r2SCAN+rVV10 gives AlSiSe3 (space group P-31m) (evaluated at temperature T = 600 K) a κ-weighted median phonon group velocity for transport along the most conductive direction of 2.6 km s⁻¹ and a median lifetime of the phonons responsible for heat conduction along the easiest heat-flow direction of 7.3 ps.
r2SCAN gives Ca3Li4Ge2N6 (space group C2/m) an occupation n_4s per Ge atom of 1.0, an occupied Ge 4s band center relative to the valence band maximum of -10.15 eV, an occupation n_4p per Ge atom of 1.2, an occupied Ge 4p band center relative to the valence band maximum of -3.54 eV, an occupation n_2p per N atom of 4.6 and an occupied N 2p band center relative to the valence band maximum of -1.82 eV.
SCAN predicts that Y2Si2O7 (space group Fd-3m) (+1% [110] uniaxial strain) (remark: doubtful) has a m_h* (harmonic average over directions) of 1.504 m_e.
r2SCAN+U predicts that Ce2CaK3O6 (space group C2/m) has an elastic stiffness C44 of 30.8 GPa, an elastic stiffness C55 of 31.0 GPa, an elastic stiffness C66 of 52.9 GPa, an elastic stiffness C15 of -1.0 GPa, an elastic stiffness C25 of 1.5 GPa and an elastic stiffness C35 of 0.4 GPa.
optPBE-vdW gives Rh replacing Co in L21 SnCo2Mn (1 of 16 replaced) (remark: doubtful: the average over energy may be far from the value at the Fermi level itself, and can even change the other way) a spin polarization near E_F of 53.22 %.
r2SCAN gives Al3Si2O7(OH)3 (space group P-1) a DOS effective mass m_d* of the conduction band of 0.43 m_e, a conduction band effective density of states N_c at 300 K of 7.1e+18 per cm³, an energy difference between the first and second conduction bands of 2.55 eV, a hole effective mass of 4.5 m_e, a hole density-of-states effective mass of 5.9 m_e and an effective density of states for holes at T = 300 K of 3.6e+20 per cm³.
r2SCAN+rVV10 gives MnPS3 (001) with a ZrTe2 (0001) overlayer a minimum distance across the interface d_min of 3.64 angstrom and a potential step due to the interface dipole of 0.10 eV.
PET-OMat-S (machine-learned potential) predicts that Fe2Ni3Al3 (space group Amm2) has a formation enthalpy of -0.45 eV atom⁻¹.